tetragonal AcZn<sub>2</sub>PN<sub>4</sub> (space group I-42m)
functional: r²SCAN
r2SCAN gap without the coupling: 1.84 eV

AcNiGa2 (space group Cmmm)
functional: r²SCAN
mean Bader charge (Ac): 1.60 e
mean Bader charge (Ni): -0.63 e
mean Bader charge (Ga): -0.49 e

TiTa2Mo6 (space group P-31m)
functional: r²SCAN
unscreened plasma energy of free electrons: 6.65 eV
least unscreened plasma energy over polarisations: 6.37 eV
lowest plasmon: 10.87 eV
plasmonic quality −ε1/ε2 at 633 nm: 0.14
sunlight absorbed by an opaque piece: 33 %
daylight through a 10 nm film: 17 %

rhombohedral Bi<sub>2</sub>GeTe<sub>4</sub> (space group R-3m), p-type conduction
functional: HSE06 + spin-orbit coupling
highest power factor over relaxation time (with a coefficient of at least 100 microvolt per K, 300 K): 16 ×10¹⁰ W/(m K² s)

NaLiTeSe3 (space group P21/m)
functional: r²SCAN+rVV10
energy above hull: 39 meV/atom
cohesive energy: 2.93 eV/atom
density: 4.39 g/cm³
formation energy with spin-orbit coupling: -0.700 eV/atom

zinc-blende GaSb (space group F-43m), Sb vacancy
functional: r²SCAN+rVV10 with HSE06 band edges
remark: further charges may be stable
transition level above valence band (+1/-1): 0.26 eV
transition level below conduction band (+1/-1): 0.61 eV
transition level above valence band (-1/-2): 0.66 eV
transition level below conduction band (-1/-2): 0.21 eV
transition level above valence band (-2/-3): 0.74 eV
transition level below conduction band (-2/-3): 0.14 eV

tetragonal Sc<sub>2</sub>TiGaC (scandium titanium gallium carbide) (space group P4/mmm)
functional: r²SCAN
mean Bader basin volume (Sc): 11.2 Å³
mean Bader basin volume (Ti): 12.5 Å³
mean Bader basin volume (Ga): 31.9 Å³
mean Bader basin volume (C): 15.9 Å³

Cr(110)–La-terminated La<sub>2</sub>SiO<sub>5</sub>(010) interface
functional: r²SCAN+rVV10
remark: this method failed a lab check: a work of adhesion's change between two substrates
work of separation: 1.37 J/m²
work of adhesion (at most twice the metal's surface energy): 1.37 J/m²
contact angle: 124 degrees

monoclinic Sr<sub>3</sub>Cu<sub>3</sub>(PO<sub>4</sub>)<sub>4</sub> (space group P2<sub>1</sub>/c), 3d core orbital of strontium, reference: strontium, in space group 225
functional: r²SCAN
binding energy from the valence band top: 132.15 eV
binding energy shift: -2.05 eV
initial state part of the shift: -4.18 eV
screening part of the shift: 2.13 eV

tetragonal SrCa<sub>2</sub>BiN (strontium calcium bismuth nitride) (space group P4/mmm), O<sub>N</sub> defect, in the growth environment that most promotes this defect
functional: r²SCAN+rVV10 with HSE06 band edges
formation energy with Fermi level in mid gap: -0.25 eV

orthorhombic Ca-Zn-Al compound CaZnAl (space group Pnma)
functional: r²SCAN
interband ε2 (3 eV): 11
interband ε2 (5 eV): 4.7

rhombohedral BiSbTe<sub>3</sub> (space group R3m)
functional: Boltzmann equation in r²SCAN+rVV10
share of the lattice thermal conductivity that is tunnelling between modes at 300 K by the Boltzmann equation in r2SCAN: 7.57 %
ratio of the best direction's lattice thermal conductivity to the worst's at 300 K by the Boltzmann equation in r2SCAN: 2.96
lattice thermal conductivity in its worst direction at 300 K by the Boltzmann equation in r2SCAN: 0.62 W/(m K)
mean width of the phonons, as a share of their frequency, at 300 K by the Boltzmann equation in r2SCAN: 2.78 %
mean lattice thermal conductivity in r2SCAN with dispersion forces at 300 K: 1.44 W/(m K)
experiment: BiSbTe3 (R-3m): thermal conductivity 1 W/(m K) (lattice part, p-type)

GaAl2As3 (space group P3m1), -2% biaxial strain in the (10-10) plane
functional: PET-MAD-S 1.6 (machine-learned potential)
energy relative to the unstrained cell: 7.917 meV/atom
mean in-plane stress, positive in tension: -2.876 GPa

monoclinic Mg-Pd-Ga compound Mg<sub>7</sub>Pd<sub>2</sub>Ga<sub>2</sub> (space group C2/m), (001)-oriented surface
functional: r²SCAN
work function: 3.59 eV

trigonal Y<sub>3</sub>Sc<sub>2</sub>InN<sub>6</sub> (yttrium scandium indium nitride) (space group P3m1)
functional: revPBE0
calculated band gap: 2.12 eV

C3H9ClSn (space group P21/m), at 4 GPa
functional: HSE06+BSE
binding energy of the lowest direct exciton: 1.252 eV
energy of the lowest bright exciton: 5.134 eV
refractive index at 589 nm with excitons: 1.907

cubic Nb-Co-Ir-Al compound NbCoIrAl (space group F-43m)
functional: r²SCAN
magnetisation: 0.40 T
spin polarisation at Fermi level: 90 %

monoclinic RbUI<sub>6</sub> (rubidium uranium iodide) (space group C2/m)
functional: r²SCAN+rVV10 shifted to the HSE06 gap
refractive index at 589 nm (at 31° from c): 2.38
refractive index at 589 nm (along b): 2.81
refractive index at 589 nm (at 45° from a): 2.93

orthorhombic FeNiB<sub>2</sub> (iron nickel boride) (space group Amm2)
functional: r²SCAN
magnetic moment: 0.00 μB/atom

monoclinic BaCu<sub>2</sub>F<sub>8</sub> (barium copper fluoride) (space group C2)
functional: r²SCAN
energy above hull: 77 meV/atom
cohesive energy: 3.85 eV/atom
density: 4.05 g/cm³

WSi2 on Ge(001)
functional: r²SCAN
interface energy: 2.22 J/m²

Y4RhSe3 (space group Cmcm)
functional: r²SCAN
bulk modulus: 65 GPa

tetragonal HfO<sub>2</sub>(001) on SiO<sub>2</sub>(001) [P4<sub>1</sub>2<sub>1</sub>2]
functional: r²SCAN+rVV10
shortest distance across: 1.64 Å
interface dipole: -1.35 eV

monoclinic Y-Pd-Ga compound Y<sub>2</sub>PdGa (space group P2<sub>1</sub>/m)
functional: r²SCAN with the coupling to phonons
Sommerfeld coefficient γ in r2SCAN: 8.84 mJ/(mol K²)